Simulation summary

With r2SCAN meta-GGA, we obtain for Ag$_{4}$SiO$_{4}$ in #86 a volume of the conventional unit cell of 261.7 Å³, a number of formula units Z of 2 and a volume per atom of 14.54 Å³. With GGA-PBEsol, we obtain for Ti$_{2}$W in #63 a unit cell volume (Z = 4) of 192.5 Å³. With PBE+D3(BJ), we obtain for Se in #5 a unit cell volume of 146.6 Å³ and a number of atoms in the cell of 6. Calculations on Y$_{2}$Pt$_{4}$Ga$_{3}$Sn in #115 with r2SCAN meta-GGA yield a cell volume of 189.4 Å³ and a number of formula units Z of 1. With EAM (force field), we obtain for CoAg in P3m1 a unit cell volume of 57.07 Å³ and a number of atoms in the cell of 4. With GGA-PBEsol, we obtain for WC-type NbN in P-6m2 a unit cell volume of 21.29 Å³ and a number of formula units Z of 1. With MACE-MPA-0 (machine-learned potential), we obtain for CoPt$_{2}$Ni in #12 a conventional cell volume (Z = 2) of 109.6 Å³. With MACE-MPA-0 (machine-learned potential), we obtain for Si a volume of the conventional unit cell of 163.4 Å³ and a number of atoms in the cell of 8. Calculations on hcp Mg in #194 with PBE+rVV10L yield a volume of the unit cell (2 atoms) of 45.51 Å³. With GGA-PBEsol, we obtain for Ga$_{4}$Br$_{7}$ in #166 a unit-cell volume (hexagonal axes, 66 atoms) of 2004 Å³ and a volume per atom of 30.36 Å³. With r2SCAN meta-GGA, we obtain for Cs$_{2}$AmF$_{8}$ in #139 a volume of the conventional unit cell (Z = 2) of 553.1 Å³. With r2SCAN meta-GGA, we obtain for SrLa23Al72 in P-6m2 a cell volume V (Z = 1) of 2159 Å³. Calculations on 3C-SiC with r2SCAN+rVV10 yield a volume of the conventional unit cell of 82.48 Å³ and a number of formula units Z of 4. Calculations on Ti$_{3}$P in #223 with TM yield a unit cell volume of 116.9 Å³ and a number of formula units Z of 2. With r2SCAN meta-GGA, we obtain for ThFeAsN in P4/nmm a volume of the conventional unit cell (8 atoms) of 145.0 Å³. Calculations on NbTaW4CN5 in Pm with GGA-PBEsol yield a conventional cell volume (12 atoms) of 123.3 Å³. With GGA-PBEsol, we obtain for K$_{2}$Mg$_{3}$Ga$_{3}$ in #160 a volume of the unit cell (hexagonal axes, Z = 3) of 550.1 Å³. With r2SCAN+D3(BJ), we obtain for Zr$_{4}$Ti$_{4}$SiGe$_{3}$ in #107 a cell volume of 424.8 Å³ and a number of formula units Z of 2. With GGA-PBEsol, we obtain for BaNiO3 in P6_3mc, #186 a unit cell volume (10 atoms) of 129.5 Å³. Calculations on CdZn4S5 in I-4m2 with Stillinger-Weber (force field) yield a unit cell volume of 414.4 Å³ and a number of atoms in the cell of 20. Calculations on ScB$_{12}$ in #225 with MACE-MPA-0 (machine-learned potential) yield a cell volume of 406.1 Å³ and a number of formula units Z of 4. Calculations on CsBrI$_{2}$ in #166 with vdW-DF-cx yield a unit cell volume (hexagonal axes) of 505.9 Å³ and a number of atoms in the cell of 12. Calculations on TlAlH4 in I4/mcm with SevenNet-l3i5 (machine-learned potential) yield a unit cell volume (Z = 4) of 304.5 Å³ and a volume per atom of 12.69 Å³. With revPBE+D3(BJ), we obtain for AlN a cell volume (4 atoms) of 41.11 Å³.